Computed values

r2SCAN+DMFT at 600 K with a fixed double counting predicts that Na3PbTi2(CN2)6 (space group #146) (double counting: fixed, bands: r2scan, kelvin: 600) has a magnetic ions' share of the states at the poorer edge of the gap by DMFT, taken as 0 if there is no gap or a wide band sets it of 0.00 %.
r2SCAN+DMFT at 600 K with a fixed double counting gives Ni3Mo8N12 (nickel molybdenum nitride) (space group #162) (double counting: fixed, bands: r2scan, kelvin: 600) a magnetic ions' share of the states at the poorer edge of the gap by DMFT, taken as 0 if there is no gap or a wide band sets it of 0.00 %.
r2SCAN+DMFT at 600 K with a fixed double counting gives the Co-Pd compound CoPd (space group #123) (double counting: fixed, bands: r2scan, kelvin: 600) a magnetic ions' share of the states at the poorer edge of the gap by DMFT, taken as 0 if there is no gap or a wide band sets it of 0.00 %.
r2SCAN+DMFT at 600 K with a fixed double counting predicts that Ca3Ru2O7 (space group Cmc21) (double counting: fixed, bands: r2scan, kelvin: 600) has a magnetic ions' share of the states at the poorer edge of the gap by DMFT, taken as 0 if there is no gap or a wide band sets it of 0.00 %.
PBEsol+DMFT at 600 K with a fixed double counting predicts that Li2FeN2 (space group Ibam) (double counting: fixed, bands: pbesol, kelvin: 600) has a magnetic ions' share of the states at the poorer edge of the gap by DMFT, taken as 0 if there is no gap or a wide band sets it of 0.00 %.
r2SCAN+DMFT at 600 K gives lammerite (Cu3(AsO4)2) a magnetic ions' share of the states at the poorer edge of the gap by DMFT, taken as 0 if there is no gap or a wide band sets it of 56 %.
r2SCAN+DMFT at 600 K with a fixed double counting gives HfIrZn (space group Cmcm) a magnetic ions' share of the states at the poorer edge of the gap by DMFT, taken as 0 if there is no gap or a wide band sets it of 0.00 %.
r2SCAN+DMFT at 600 K gives Mg3VO4 (space group R-3m) a magnetic ions' share of the states at the poorer edge of the gap by DMFT, taken as 0 if there is no gap or a wide band sets it of 91 %.
PBEsol+DMFT at 600 K with a fixed double counting gives the Mn-Ni compound Mn2Ni (space group #62) a magnetic ions' share of the states at the poorer edge of the gap by DMFT, taken as 0 if there is no gap or a wide band sets it of 0.00 %.
PBEsol+DMFT at 600 K with a fixed double counting predicts that Mn2FeB2 (manganese iron boride) (space group #127) has a magnetic ions' share of the states at the poorer edge of the gap by DMFT, taken as 0 if there is no gap or a wide band sets it of 0.00 % and a mean lasting moment of the Mn atoms by DMFT of 1.38 μB.
PBEsol+DMFT at 600 K with a fixed double counting gives MgTi5Cr6Ge6 (magnesium titanium chromium germanide) (space group #38) (double counting: fixed, bands: pbesol, kelvin: 600) a magnetic ions' share of the states at the poorer edge of the gap by DMFT, taken as 0 if there is no gap or a wide band sets it of 0.00 %.
r2SCAN+DMFT at 600 K with a fixed double counting gives Ti5Co2GaC5 (titanium cobalt gallium carbide) (space group #123) (double counting: fixed, bands: r2scan, kelvin: 600) a magnetic ions' share of the states at the poorer edge of the gap by DMFT, taken as 0 if there is no gap or a wide band sets it of 0.00 %.
r2SCAN+DMFT at 600 K with a fixed double counting predicts that Hf4Fe4Ge7 (space group I4/mmm) (double counting: fixed, kelvin: 600) has a magnetic ions' share of the states at the poorer edge of the gap by DMFT, taken as 0 if there is no gap or a wide band sets it of 0.00 %.
PBEsol+DMFT at 600 K with a fixed double counting predicts that tetragonal Mn2B (space group I4/mcm) (double counting: fixed, bands: pbesol, kelvin: 600) has a magnetic ions' share of the states at the poorer edge of the gap by DMFT, taken as 0 if there is no gap or a wide band sets it of 0.00 % and a mean lasting moment of the Mn atoms by DMFT of 0.60 μB.
r2SCAN+DMFT at 600 K with a fixed double counting predicts that Hf5NbC6 (hafnium niobium carbide) (space group #12) has a magnetic ions' share of the states at the poorer edge of the gap by DMFT, taken as 0 if there is no gap or a wide band sets it of 0.00 %.
PBEsol+DMFT at 600 K with a fixed double counting predicts that the Hf-Co-Pd-Sn compound Hf4CoPd5Sn4 (space group #111) (double counting: fixed, bands: pbesol, kelvin: 600) has a magnetic ions' share of the states at the poorer edge of the gap by DMFT, taken as 0 if there is no gap or a wide band sets it of 0.00 %.
r2SCAN+DMFT at 600 K with a fixed double counting gives MnPd4H (manganese palladium hydride) (space group #123) a magnetic ions' share of the states at the poorer edge of the gap by DMFT, taken as 0 if there is no gap or a wide band sets it of 0.00 % and a mean lasting moment of the Mn atoms by DMFT of 4.27 μB.
PBEsol+DMFT at 600 K with a fixed double counting predicts that the Fe-Sn compound Fe6Sn (space group #166) (double counting: fixed, bands: pbesol, kelvin: 600) has a magnetic ions' share of the states at the poorer edge of the gap by DMFT, taken as 0 if there is no gap or a wide band sets it of 0.00 % and a mean lasting moment of the Fe atoms by DMFT of 1.89 μB.
PBEsol+DMFT at 600 K with a fixed double counting gives Zr7Mn2Ru2AlO2 (space group #44) (double counting: fixed, bands: pbesol, kelvin: 600) a magnetic ions' share of the states at the poorer edge of the gap by DMFT, taken as 0 if there is no gap or a wide band sets it of 0.00 %.
r2SCAN+DMFT at 600 K with a fixed double counting predicts that epsilon-Fe5Al8 has a magnetic ions' share of the states at the poorer edge of the gap by DMFT, taken as 0 if there is no gap or a wide band sets it of 0.00 %.
PBEsol+DMFT at 600 K with U = 7.3 eV and a fixed double counting predicts that Fe5GeSi4 (space group #166) (u: 7.3, double counting: fixed, bands: pbesol, kelvin: 600) has a magnetic ions' share of the states at the poorer edge of the gap by DMFT, taken as 0 if there is no gap or a wide band sets it of 0.00 %.
PBEsol+DMFT at 600 K predicts that 2H-BaMnO3 (space group #194) (double counting: following, bands: pbesol, kelvin: 600) has a magnetic ions' share of the states at the poorer edge of the gap by DMFT, taken as 0 if there is no gap or a wide band sets it of 59 %.
r2SCAN+DMFT at 600 K with a fixed double counting gives Mn5Si3C (space group #193) (double counting: fixed, bands: r2scan, kelvin: 600) a magnetic ions' share of the states at the poorer edge of the gap by DMFT, taken as 0 if there is no gap or a wide band sets it of 0.00 %.